{"compound": "Nb2NiRh2", "space_group": "C2/m", "method": "DFT (r2SCAN)", "ε2 at 3 eV excluding the intraband (Drude) term": 24, "ε2 at 5 eV excluding the intraband (Drude) term": 11}
{"compound": "CuNiP2O7", "space_group": "#2", "method": "r²SCAN+U", "theoretical band gap [eV]": 1.73}
{"compound": "ZnBe3O4", "space_group": "#121", "method": "DFT (r2SCAN)", "remark": "signs depend on the cell's orientation", "piezoelectric charge constant (d14) [pC/N]": -1.6, "piezoelectric charge constant (d36) [pC/N]": -1.9}
{"compound": "HfAuAl", "space_group": "#194", "method": "DFT (r2SCAN)", "V/N [Å³ per atom]": 17.8}
{"compound": "Ca2PdGa", "space_group": "#160", "method": "r²SCAN+rVV10", "Pd 4d PDOS per atom integrated over occupied states": 9.5, "palladium 4d band centre (filled states only, Fermi level at zero) [eV]": -3.32, "Ga 4s PDOS per atom integrated over occupied states": 1.5, "gallium 4s band centre (filled states only, Fermi level at zero) [eV]": -6.31, "Ga 4p PDOS per atom integrated over occupied states": 2.9, "gallium 4p band centre (filled states only, Fermi level at zero) [eV]": -2.06}
{"compound": "Nd3NbO7", "space_group": "#62", "method": "DFT (r2SCAN)", "remark": "without LO-TO splitting", "highest optical phonon frequency at Γ [cm⁻¹]": 845}
{"compound": "MgHfPt4Si2", "space_group": "#38", "method": "DFT (r2SCAN)", "mean imaginary part of the interband dielectric function from 800 to 2500 nm": 18}
{"compound": "ScAg2Zn3", "space_group": "#191", "method": "DFT (r2SCAN)", "theoretical band gap [eV]": 0.00}
{"compound": "ilmenite-type SnTiO3", "system": "sheet, thickness of 2 layers", "method": "optPBE-vdW", "energy of cleavage [J/m2]": 0.21}
{"compound": "CaAu6Ga4", "space_group": "#174", "method": "DFT (r2SCAN)", "remark": "elastically unstable", "elastic stiffness constant C11 [GPa]": 125, "elastic stiffness constant C12 [GPa]": 91.5, "elastic stiffness constant C13 [GPa]": 58.2, "elastic stiffness constant C33 [GPa]": 117, "elastic stiffness constant C44 [GPa]": -7.7}
{"compound": "NaSrPS4", "space_group": "#11", "method": "r²SCAN+rVV10", "energy above the convex hull [meV atom⁻¹]": 11, "cohesive energy [eV per atom]": 3.99, "density ρ [g/cm^3]": 2.66}
{"compound": "Fe3CoAl4 (111) surface", "space_group": "#123", "method": "DFT (r2SCAN)", "γ_surf [J/m2]": 2.33}
{"compound": "amorphous silicon aluminum oxynitride (Al/(Si+Al) = 0.16, N/(N+O) = 0.59)", "method": "r²SCAN+rVV10", "remark": "a learned potential made the glass; this method failed its lab check; its conductivities tend to be low", "vibrational thermal conductivity at 600 K in the Allen–Feldman model [W/m-K]": 1.61}
{"compound": "8H-ZnS", "space_group": "P63mc", "system": "S on Zn's site, site 2b at 1/3 2/3 0.75", "method": "r²SCAN with HSE06 band edges", "transition level ε(+/2+) measured from the VBM [eV]": 0.30, "transition level ε(+/2+) measured down from the CBM [eV]": 3.08, "transition level ε(0/+) measured from the VBM [eV]": 0.76, "transition level ε(0/+) measured down from the CBM [eV]": 2.63, "transition level ε(-/0) measured from the VBM [eV]": 1.99, "transition level ε(-/0) measured down from the CBM [eV]": 1.40}
{"compound": "MnAg3S4", "space_group": "I-42m", "method": "TM", "D(E) averaged from about 0.4 eV below to about 0.4 eV above EF [states/eV per atom]": 0.305, "spin polarization P close to the Fermi level [%]": 65.64, "highest spin moment of any atom [μ_B]": 2.079}
{"compound": "Ca2SnBi4", "space_group": "#139", "method": "r²SCAN+rVV10", "color coordinate L*": 88, "CIELAB a*": 0.00, "b*": 8, "CIE 1976 a,b chroma": 8}